Calculated properties

Q: What does HSEsol give for Ca$_{2}$MgSc$_{2}$HfO$_{8}$ (P2$_{1}$/c)?
A: The unit cell volume is 637.3 Å³ and the number of formula units Z is 4.